Simulation summary

At the DFT-r2SCAN level, RbLuP2O7 in P2_1/c shows a hole effective mass along a direction 11° from [101] of 10 m₀, a hole effective mass along the b axis of 12 m₀ and a hole effective mass along a direction 18° from [10−1] of 34 m₀.

According to r2SCAN+rVV10, BaLaCuTe2S in Cmcm has a hole effective mass along the a axis of 0.42 m₀, a hole effective mass along the b axis of 0.74 m₀ and an effective mass of holes in the c direction of 3.9 m₀.

At the r2SCAN+rVV10 level, C20H28Ag2N4O10S2 in P-1 shows a hole effective mass along a direction 22° from [1−10] of 1.7 m₀ and a hole effective mass along a direction 17° from [110] of 4.4 m₀.

According to r2SCAN+U, Ca2TaWO6 in P21/c has an effective mass of holes at 6° to the a-axis of 4.0 m₀, a hole effective mass at 6° from the c* axis of 11 m₀ and a hole effective mass along the b axis of 32 m₀.